In2PdHg2Cl8 (space group C2/m)
functional: r2SCAN+rVV10
volume of the conventional unit cell: 677.2 Å³
number of atoms in the cell: 26

PbZn2Se2Te (space group Immm)
functional: r²SCAN
unit cell volume (Z = 2): 295.4 Å³

orthorhombic Ba<sub>2</sub>AsCl (space group Pnma)
functional: r²SCAN
unit cell volume: 584.2 Å³
number of formula units Z: 4

orthorhombic Mg<sub>2</sub>CdS<sub>2</sub>Se (space group Cmc2<sub>1</sub>)
functional: GGA-PBEsol
volume of the unit cell: 583.8 Å³
number of atoms in the cell: 24

tetragonal ThRu<sub>2</sub>Ge<sub>2</sub> (space group I4/mmm)
functional: MS2
cell volume V (10 atoms): 178.9 Å³
volume per atom: 17.89 Å³

β-Sn<sub>3</sub>N<sub>4</sub>
functional: GGA-PBEsol
conventional cell volume (Z = 2): 232.1 Å³

hexagonal VPtGa (space group P-62m)
functional: HSE06
unit-cell volume (9 atoms): 136.4 Å³

monoclinic CuBr<sub>2</sub> (space group C2/m)
functional: GFN1-xTB (tight binding)
remark: doubtful: it relaxed to a cell whose proportions differ from the given one's by over 8%
unit cell volume (Z = 2): 144.7 Å³